Simulation summary

* V4S9Br4 (space group P4/nmm): r²SCAN+rVV10 shifted to the HSE06 gap calculated excess of the optical onset over the energy gap 0.12 eV, optical absorption edge at 10 μm⁻¹ (direct transitions only) 1.98 eV, ideal PCE at 0.5 μm absorber thickness (direct transitions only) 25.0 %
* Fe$_2$RhPt$_3$ (space group Cmmm, No. 65): r2SCAN meta-GGA main component V$_{zz}$ of the EFG tensor at Fe 1.99 ×10²¹ V/m², Fe quadrupolar asymmetry parameter η$_Q$ 0.23, main component V$_{zz}$ of the EFG tensor at Rh -1.40 ×10²¹ V/m²
* KFeInF$_6$ (space group C2/c, No. 15): HSE06 hybrid DFT largest magnitude of the magnetisation integrated over one Fe-centred atomic sphere 3.51 Bohr magnetons
* C16H10Br2F4N6O2 (space group P-1): r²SCAN+rVV10 single-crystal elastic constant C11 23.4 GPa, single-crystal elastic constant C12 8.6 GPa, single-crystal elastic constant C13 20.4 GPa, single-crystal elastic constant C22 25.8 GPa, single-crystal elastic constant C23 7.6 GPa, single-crystal elastic constant C33 24.6 GPa
* Mg$_2$HfMoCo$_4$ (space group P4/mmm, No. 123), double counting: fixed, bands: pbesol, kelvin: 600: PBEsol+DMFT at 600 K with a fixed double counting, paramagnetic DMFT-calculated electronic gap of the paramagnet 0.0 eV, DMFT mass renormalization 1.76, Sommerfeld coefficient γ per formula unit from DMFT 48.5 mJ/(mol K²), largest PM-state long-lived site magnetic moment along one axis calculated with DMFT 0.45 Bohr magnetons, maximum DMFT instantaneous local moment √⟨m_z²⟩ 1.78 Bohr magnetons
* HfTiPd$_4$ (space group C2/m, No. 12): r2SCAN meta-GGA abs(C$_Q$) for Ti 8.48 MHz, frequency of the uppermost Ti NQR line 1.78 MHz
* FeB-type hafnium monosilicide: r²SCAN+rVV10 theoretical density 10.21 g cm⁻³, decomposition energy ΔE$_d$ (compound minus competing phases) -85 meV atom⁻¹, cohesive energy (E$_{coh}$) 6.63 eV atom⁻¹, electronic DOS g(E$_F$) 0.19 per eV per atom; vs experiment: density = 10.27 g/cm³ (FeB type)
* CB4Cl6O (space group R3m), +3% shear strain between [0001] and [11-20]: HSE06+D3 (remark: doubtful) orientationally averaged effective hole mass (harmonic average) 4.262 m0
* V3O5F (space group P-1): HSE06 hybrid DFT calculated E$_{gap}$ 1.7 eV
* SrMgCu2Ga2 (space group P-3m1): r2SCAN meta-GGA ω$_p$ 5.38 eV, Fermi velocity v$_F$ (rms) 7.90 ×10⁵ m/s, figure of merit ρ$_{0λ}$ 14.3 ×10⁻¹⁶ Ω m², minimum plasma frequency 1.73 eV, highest plasma frequency ω$_p$ in any direction 6.47 eV, electrical resistivity times electron mean free path (ρ·λ) for transport along the best axis 10.1 ×10⁻¹⁶ Ω m²
* SrPt (space group Cmcm, No. 63): r2SCAN meta-GGA theoretical density 8.88 g cm⁻³, cohesive energy (E$_{coh}$) 4.61 eV atom⁻¹, electronic DOS g(E$_F$) 0.143 per eV per atom
* NiAs$_2$/SiGe (110) contact: r²SCAN with HSE06 band edges (remark: this method failed its lab check) electron injection barrier 0.72 eV, hole injection barrier 0.32 eV
* cubic hafnium tungstate: r2SCAN meta-GGA average on-site harmonic force constant for hafnium 350 N/m, average on-site harmonic force constant for tungsten 1045 N/m, average on-site harmonic force constant for oxygen 288 N/m
* ScMgHf$_2$ (space group P4mm, No. 99): r2SCAN meta-GGA logarithmic volume derivative of the magnetic moment 1.69, hydrostatic bulk modulus 69.4 GPa
* HfPt$_9$Sn$_2$ (space group P4/mmm, No. 123): r2SCAN meta-GGA Hf quadrupolar asymmetry parameter η$_Q$ 0.00, main component V$_{zz}$ of the EFG tensor at Sn 1.44 ×10²¹ V/m², Sn quadrupolar asymmetry parameter η$_Q$ 0.00
* Rh$_3$InAl$_2$ (space group P4/mmm, No. 123): r2SCAN meta-GGA (remark: metallic, and in good metals electrons carry most of the heat) Wiedemann–Franz electronic thermal conductivity at 300 K 120 W/(m·K), K/μ 2.06, speed of longitudinal sound waves 5.90 km s⁻¹, v$_t$ 3.20 km s⁻¹, Debye-averaged speed of sound 3.57 km s⁻¹, Debye temperature θ$_D$ 438 K, minimum lattice thermal conductivity κ$_{min}$ 1.2 W/(m·K)
* Z-phase TaCrN: MACE-MPA-0 (machine-learned potential) bulk modulus K 268 GPa
* Sr$_2$Au$_2$BiSb (space group P$\bar{4}$m2, No. 115): DFT-LDA (remark: doubtful: it includes the strain energy of another functional's geometry) formation energy referenced to the F$\bar{4}$3m phases of SrAuBi and SrAuSb 1.534 meV atom⁻¹
* Cu3Sn2O5 (space group P4/nmm): r²SCAN+rVV10 largest local moment 0.63 Bohr magnetons, magnetic polarization J 0.00 T, energetic preference for ferromagnetism over the lowest-lying alternative ordering -43 meV per magnetic atom
* Cu$_5$SbCl$_{12}$ (space group C2/m, No. 12): r²SCAN+rVV10 volume 22 Å³ per atom
* Fr5CuO2Te (space group P4/mmm), -3% biaxial strain in the (110) plane, other dimensions held: r2SCAN meta-GGA wavenumber of the lowest-lying optical phonon at the Brillouin zone centre (negative if imaginary) 26.02 cm^-1
* bilayer with MgI$_2$ on top of HfNCl: HSE06 with r²SCAN's spin-orbit shift calculated E$_g$(bottom layer) 3.37 eV, calculated E$_g$(top layer) 4.25 eV
* Sc$_2$IrPt (space group P4/mmm, No. 123): r2SCAN meta-GGA ω$_p$ 6.49 eV, Fermi velocity v$_F$ (rms) 8.15 ×10⁵ m/s, figure of merit ρ$_{0λ}$ 9.84 ×10⁻¹⁶ Ω m², minimum plasma frequency 5.11 eV, highest plasma frequency ω$_p$ in any direction 7.09 eV, electrical resistivity times electron mean free path (ρ·λ) for transport along the best axis 8.26 ×10⁻¹⁶ Ω m²
* KSrTaS$_4$ (space group P2$_1$/m, No. 11): HSE06 hybrid DFT calculated E$_{gap}$ 3.4 eV